Calculated properties

compound  symmetry  system  functional  remark  result
TiGe2O6  #15  -  r²SCAN  -  CBM shift per unit temperature at 300 K excluding lattice expansion -0.34 meV/K; conduction band edge shift due to zero-point motion in a fixed cell -293 meV; electron–phonon renormalisation of the conduction band minimum at 300 K with fixed lattice parameters -347 meV
MgC2S2O6F6  #148  holes  r2SCAN+SOC  The holes are so heavy that they may hop rather than move in bands, which the calculation assumes  Seebeck coefficient S at T = 300 K and doping concentration 1e+18 cm⁻³ 858 μV/K; Seebeck coefficient S at T = 300 K and doping concentration 1e+19 cm⁻³ 660 μV/K; Seebeck coefficient S at T = 300 K and doping concentration 1e+20 cm⁻³ 461 μV/K; Seebeck coefficient S at T = 300 K and doping concentration 1e+21 cm⁻³ 261 μV/K
LiNbRhGa  #216  -  PBEsol+DMFT  -  maximum long-time d-shell magnetic moment in the paramagnetic phase 0.034 Bohr magnetons; instantaneous d-shell moment (maximum over sites) 1.742 Bohr magnetons
Ba3Te2O9  #167  -  r²SCAN  -  rms atomic displacement of barium per Cartesian direction at 0 K 0.041 Å; rms atomic displacement of tellurium per Cartesian direction at 0 K 0.033 Å; rms atomic displacement of oxygen per Cartesian direction at 0 K 0.061 Å
BaZnOTe  #186  -  HSE06  -  theoretical energy gap 2.81 eV
Ba2NpHfO6  #12  -  r2SCAN+U  -  magnitude of C_Q(Hf) 142 MHz; highest ν_NQR(Hf) 28.4 MHz
enargite-type Cu3PS4  -  zinc at the copper position (ZnCu), site 2a at 0 0.15 0  r2SCAN with HSE06 band edges  -  transition level ε(0/1+) measured from the VBM 1.69 eV; transition level ε(0/1+) measured down from the CBM 0.55 eV; transition level ε(1-/0) measured from the VBM 1.82 eV; transition level ε(1-/0) measured down from the CBM 0.43 eV
BaNi12P6  R-3m  -  r²SCAN  -  imaginary dielectric function ε_2 (interband only) at 3 eV 10; imaginary dielectric function ε_2 (interband only) at 5 eV 6.3
BiSiS3  #148  -  rev-vdW-DF2  with spin-orbit coupling  formation energy with respect to competing phases 52 meV atom⁻¹
LaCuZnGa2  I-4m2  (100) surface, 4.3 Å film  HSE06  -  E_vac − E_F 3.84 eV
Ti6In2N  #225  -  HISS  -  theoretical energy gap 0.00 eV
V6IrGe  Pm-3  -  PBEsol  -  ΔE_f -0.43 eV per atom
Hg2NbCl5  #107  -  r2SCAN+rVV10  -  electronic density of states N(E_F) with SO coupling 0.24 per eV per atom
KEu(SO4)2·H2O  #14  -  r²SCAN  -  ratio of bulk modulus to shear modulus 1.91; longitudinal sound velocity 3.86 km/s; shear sound velocity 2.14 km/s; average elastic wave velocity v_m 2.39 km/s; Debye temp. 305 K; lower limit of lattice thermal conductivity 0.83 W/m·K
C3H14FGe2InN2O7  P-1  -  r2SCAN+rVV10  -  m_e* 0.69 m₀
NiGa2Nb8Te8  I222  double counting: fixed, bands: pbesol, kelvin: 600  PBEsol+DMFT at 600 K with a fixed double counting, paramagnetic  -  paramagnetic DMFT band gap 0.0 eV; m*/m_DFT from DMFT 1.19; Sommerfeld coefficient γ per formula unit from DMFT 32.1 mJ/(mol K²); maximum single-axis long-lived local moment of the paramagnetic phase from DMFT 0.17 Bohr magnetons; largest DMFT instantaneous on-site magnetic moment (z component) 1.74 Bohr magnetons